Calculations on LaPtIn4Ga2 (P4/mmm) with GGA-PBEsol yield a volume of the conventional unit cell (8 atoms) of 178.1 Å³. With DFT-LDA, we obtain for GeTiO4 (P63mc) a volume of the conventional unit cell (Z = 2) of 264.6 Å³ and a volume per atom of 22.05 Å³. With r²SCAN, we obtain for ThMgNi4 (F-43m) a volume of the conventional unit cell (24 atoms) of 349.7 Å³. Calculations on Re2FeAl (Pmmm) with SevenNet-0 (machine-learned potential) yield a volume of the conventional unit cell of 54.50 Å³ and a number of atoms in the cell of 4. Calculations on BaCaF2Cl2 (R-3m) with GGA-PBE yield a volume of the conventional unit cell (hexagonal axes) of 448.2 Å³ and a number of formula units Z of 3. With Stillinger-Weber (force field), we obtain for CdHg2S2Se (Cmc21) a volume of the conventional unit cell (Z = 4) of 623.2 Å³. Calculations on BaHg2Tl2 (P42/mnm) with r²SCAN yield a volume of the conventional unit cell (Z = 4) of 609.6 Å³. Calculations on Hf2SnS6 (C2/m) with r2SCAN+rVV10 yield a volume of the conventional unit cell (18 atoms) of 410.2 Å³.